Simulation summary

Pd$_{13}$Mg$_4$La$_6$ [Im$\bar{3}$m, No. 229] by r2SCAN -> small-sphere absorption in water over the 400–700 nm range 18 μm²/μm³, small-sphere absorption in water over the 700–1350 nm range 6.0 μm²/μm³
Fe(110)/ZrSiO$_4$(100) (zircon structure) by r2SCAN+rVV10 with HSE06 band edges -> electron barrier height 1.93 eV
KAgS [Cmcm] by r2SCAN+rVV10 -> mass per unit volume 3.40 g/cm^3, formation energy ΔE$_{cp}$ relative to the most competing phases 65 meV per atom, cohesive energy (E$_{coh}$) 3.11 eV/atom
Zn$_7$CaO$_{12}$ [Im$\bar{3}$, No. 204], ε$_{biax}$ = +1% in the (001) plane by r2SCAN -> volume 10 Å³/atom
Sn$_2$PdLa$_2$ [C2/m, No. 12] by r2SCAN -> DOS at E$_F$ 0.53 per eV per atom
HgMgSi$_2$As$_4$ [I$\bar{4}$, No. 82] by MN15-L -> calculated band gap E$_g$ 1.6 eV
Al$_3$CoNb$_3$Si$_2$ [P$\bar{6}$2m, No. 189] by r2SCAN -> EFG tensor eigenvalue V$_{zz}$ for Nb 1.23 ×10²¹ V/m², η$_Q$(Nb) 0.56, magnitude of e²qQ/h at the Nb site 9.54 MHz, highest-frequency Nb NQR line 1.55 MHz, EFG tensor eigenvalue V$_{zz}$ for Co -2.82 ×10²¹ V/m², η$_Q$(Co) 0.00
Al$_5$CuSe$_8$ [P$\bar{4}$2m, No. 111] by r2SCAN -> vibrational free energy at 50 K 37 meV per atom, vibrational free energy at 100 K 33 meV per atom, vibrational free energy at 200 K 15 meV per atom, vibrational free energy at 298 K -13 meV per atom, vibrational free energy at 600 K -140 meV per atom, vibrational free energy at 1000 K -368 meV per atom
Cu$_2$AgSrF$_8$ [I$\bar{4}$, No. 82] by HSE06 -> calculated band gap E$_g$ 0.2 eV
amorphous tantalum barium germanium oxide (Ta$_{0.75}$Ba$_{0.13}$Ge$_{0.12}$O$_{2.245}$) by r2SCAN+rVV10 (remark: a learned potential made the glass; this method failed its lab check; its conductivities tend to be low) -> harmonic (Allen-Feldman) thermal conductivity at 100 K 0.327 W/(m·K), harmonic (Allen-Feldman) thermal conductivity at 150 K 0.430 W/(m·K), harmonic (Allen-Feldman) thermal conductivity at 200 K 0.504 W/(m·K), harmonic (Allen-Feldman) thermal conductivity at 250 K 0.558 W/(m·K), harmonic (Allen-Feldman) thermal conductivity at 400 K 0.651 W/(m·K), harmonic (Allen-Feldman) thermal conductivity at 500 K 0.682 W/(m·K)
LaTa3O9 [C2/m], Ta vacancy, site 4i at 0.42 0 0.26, in the growth that favours it most by r2SCAN with HSE06 band edges (remark: further charges may be stable) -> E$_f$(q = +3, E$_F$ = E$_{VBM}$) 3.66 eV, E$_f$(q = +2, E$_F$ = E$_{VBM}$) 4.65 eV, E$_f$(q = +1, E$_F$ = E$_{VBM}$) 6.17 eV, E$_f$(q = 0, E$_F$ = E$_{VBM}$) 7.46 eV, E$_f$(q = -1, E$_F$ = E$_{VBM}$) 8.81 eV, E$_f$(q = -2, E$_F$ = E$_{VBM}$) 10.96 eV
NbAlCl$_8$ [Cmcm, No. 63] by r2SCAN+rVV10 -> d$_{NN}$(Al–Cl) 2.10 Å, d$_{NN}$(Nb–Cl) 2.24 Å
Nb4SiSb2 [I4/mcm], 121Sb Mössbauer spectrum by r2SCAN -> Sb Mössbauer isomer shift with respect to InSb 1.51 mm/s, quadrupolar coupling constant at the Sb nucleus -2.88 mm/s, EFG tensor eigenvalue V$_{zz}$ for Sb 6.57 ×10²¹ V/m², η$_Q$(Sb) 0.29
KBeTiS3 [Cmcm] by r2SCAN -> volume 20 Å³/atom
ZrCs$_2$Ge$_3$O$_9$ [P6$_3$/m, No. 176] by r2SCAN -> E$_{hull}$ 0.0 meV per atom, cohesive energy (E$_{coh}$) 5.28 eV/atom, mass per unit volume 4.73 g/cm^3
Ir$_5$Sc$_2$Sb [Pbam, No. 55] by r2SCAN -> ħω_p (intraband, unscreened) 2.18 eV, minimum unscreened plasma energy over polarizations 1.98 eV, lowest-energy plasmon 13.50 eV, fraction of incident sunlight absorbed by an opaque specimen 43 %, daylight transmittance of a 10 nm film 12 %, width of the hyperbolic frequency range 0.00 eV